Simulation summary

Within r2SCAN, Y6ReO12 (yttrium rhenium oxide) (R-3) is found to have an effective density of states in the valence band at room temperature of 1.2e+21 cm⁻³, a VB1–VB2 splitting in the spin channel of the VBM of 1.83 eV and a depth of the opposite-spin valence-band top below the VBM of 1.89 eV.